Simulation summary

With DFT-r2SCAN, we obtain for YBO₃ (P2₁2₁2₁) a calculated density of 4.81 g/cm3, an energy relative to competing phases of 89 meV/atom and a cohesive energy (E_coh) of 7.06 eV atom⁻¹.
With r²SCAN+rVV10, we obtain for NaCu₂TaS₄ (P4̄2m) a net magnetic moment μ of 0.00 μB per atom.
With DFT-PBEsol, we obtain for Re₃Ga (Pm3̄n) a volume of 14.5 Å3/atom.
With r²SCAN+rVV10, we obtain for Hg₂TeO₃ (Pma2) a conduction-band effective mass of 0.64 mₑ.
Calculations on K₂NaAlH₆ (Fm3̄m) with DFT-PBE yield a calculated density of 1.66 g/cm3, an energy relative to competing phases of -41 meV/atom and a cohesive energy (E_coh) of 2.23 eV atom⁻¹.
With DFT-r2SCAN, we obtain for Li₃NiCu₅Ge₃ (P4/nmm) a formation energy from the elements of -0.19 eV atom⁻¹.
With DD-r²SCANH with spin-orbit coupling, we obtain for YWO₄Br (C2/m) a bandgap difference (lowest direct − fundamental, DD-r2SCANH) of 0.37 eV.
Calculations on SrTlSn (P6₃mc) with DFT-r2SCAN yield a r2SCAN resistivity of a square wire of width 8 nm at 300 K of 48.7 μΩ·cm.
With PBEsol with the coupling to phonons, we obtain for Zr4CuP (P4/mcc) an electronic specific heat coefficient γ of 20.45 mJ/(mol K²).
Calculations on Na₂(NO₃)(OH) (P1) with r²SCAN+rVV10 yield a formation energy from the elements of -1.18 eV atom⁻¹.
With DFT-PBEsol, we obtain for Ga₂AlSbAs₂ (I4̄m2) (remark: without LO-TO splitting) an ω_max(Γ) of 354 cm^-1.
With r²SCAN+rVV10, we obtain for PbZnVO₄(OH) (P2₁2₁2₁) a formation energy from the elements of -1.95 eV atom⁻¹.